DFT results

With r²SCAN+rVV10, we obtain for a self-trapped hole in Ag2InAlSe4 in I-4 (remark: no self-trapped carrier was found) a self-trapping energy E$_{ST}$ of 0.00 eV.